Formula & Space group & Method & Volume of the conventional unit cell [Å³] & Number of atoms in the cell \\
\hline
LiNbMoO6 & P21 & r²SCANh & 209.2 & 18 \\
B33 ZrPd & - & SOGGA & 146.1 & 8 \\